VNb (No. 227) by PBEsol => unit cell volume 244.7 Å³, number of formula units Z 8
CrFeIr₂ (No. 123) by r2SCAN => conventional cell volume (Z = 1) 53.60 Å³
La₂Y₆Sc (No. 187) by r2SCAN => volume of the unit cell 304.7 Å³, number of atoms in the cell 9
BAl₆P₆As (No. 160) by HSE06 => unit-cell volume (hexagonal axes, 42 atoms) 823.9 Å³, volume per atom 19.62 Å³